Simulation summary

Crystal & Space group & Method & Remark & Result \\
\hline
MgMnCoPt & #216 & HSE12 & another spin order may be lower & magnetic moment 5.90 μB per formula unit \\
MgMn & #221 & DFT (LDA) & not the ground state & total magnetic moment 3.10 μB per formula unit \\
Os2AlInO8 & #2 & WC & another spin order may be lower & magnetic moment per formula unit 1.40 μB \\
LiCu2O2 & Pnma & DFT-r2SCAN & - & net moment 0.00 μB/formula unit \\